Computed values

orthorhombic Bi4Cu4Hf2O8SSe3 [Amm2, No. 38] by PBEsol → E_f -1.44 eV atom⁻¹
RbPbSnBr5 [C2/c] by r²SCAN+rVV10 → E_f -1.16 eV atom⁻¹
tetragonal Ge2Hf2Ir [P4/mbm, No. 127] by vdW-DF-cx (remark: doubtful: it includes the strain energy of another functional's geometry) → E_f -0.77 eV atom⁻¹
hexagonal K3S2Te [P-62m, No. 189] by r²SCAN+rVV10 → E_f -1.05 eV atom⁻¹
tetragonal PdSc4Zn3 [P4/mmm, No. 123] by r²SCAN → E_f -0.54 eV atom⁻¹
tetragonal Fr2I5P [I4mm, No. 107] by r²SCAN+D3(BJ)-ATM → E_f -1.12 eV atom⁻¹
TaMo2 [P4/mmm] by LDA → E_f -0.16 eV atom⁻¹
rhombohedral O3SbSc [R3m, No. 160] by r²SCAN → E_f -2.56 eV atom⁻¹
MgV3O8 [C2/c] by r²SCAN+U → E_f -2.52 eV atom⁻¹
tetragonal CoFe4Tl5 [P4/mmm, No. 123] by LDA → E_f 0.65 eV atom⁻¹
rhombohedral B2HfO6Sr [R-3, No. 148] by HSE06 → E_f -3.08 eV atom⁻¹
CaPtAl4Ge2 [R-3m] by PBEsol → E_f -0.60 eV atom⁻¹
triclinic tristrontium tetraphosphate (Sr3P4O13) [P-1, No. 2] by r²SCAN → E_f -2.89 eV atom⁻¹
YZrSb [P4/nmm] by r²SCAN → E_f -0.97 eV atom⁻¹
Heusler GaHfNi2 by BEEF-vdW → E_f -0.54 eV atom⁻¹
Zr4CoSe8 [C2/m] by PET-OMat-S (machine-learned potential) → E_f -1.20 eV atom⁻¹
monoclinic AgBaCuS4V [C2, No. 5] by LDA (remark: doubtful: it includes the strain energy of another functional's geometry) → E_f -0.92 eV atom⁻¹
tetragonal MgNi14W [P4/mmm, No. 123] by r²SCAN → E_f -0.01 eV atom⁻¹
Zn3GeAs2S2 [P-4m2] by r²SCAN → E_f -0.58 eV atom⁻¹
AuAgSn4 [P2/m] by vdW-DF-cx → E_f 0.00 eV atom⁻¹
triclinic Hf5O13Sc2 [P-1, No. 2] by r²SCAN+rVV10 → E_f -3.83 eV atom⁻¹
MnAuGe [Cmcm] by r²SCAN → E_f -0.02 eV atom⁻¹
monoclinic Li3O31Ta12 [Pm, No. 6] by r²SCAN → E_f -2.98 eV atom⁻¹
TlYbS2 [R-3m] by r²SCAN → E_f -1.51 eV atom⁻¹
tetragonal In2ScZn [P4/mmm, No. 123] by WC → E_f -0.36 eV atom⁻¹
RhSnTe4 [C2/m] by r²SCAN+rVV10 → E_f -0.30 eV atom⁻¹
MgZn2O3 [Imm2] by r²SCAN → E_f -2.02 eV atom⁻¹
Ca5Sb2Te2 [Cmce] by r²SCAN+rVV10 → E_f -1.52 eV atom⁻¹
tetragonal lithium nitridotungstate (Li6WN4) [P4_2/nmc, No. 137] by HSE06+D3 → E_f -0.93 eV atom⁻¹
Sr3As2F [C2/c] by r²SCAN+rVV10 → E_f -2.01 eV atom⁻¹
C15 Cr2Nb [Fd-3m, No. 227] by PBEsol → E_f -0.04 eV atom⁻¹; vs experiment: formation enthalpy -5 kcal/mol (298 K)
rhombohedral S8TiZr3 [R-3m, No. 166] by r²SCAN+rVV10 → E_f -1.70 eV atom⁻¹